Computed values

Within a search for surface states (r2SCAN), monoclinic Ag2GeHgS2Se2 in No. 5 (remark: may differ on a face or cut of like energy; a narrow gap among heavy atoms, without spin-orbit coupling) is found to have a calculated semilocal surface band gap of 0.36 eV.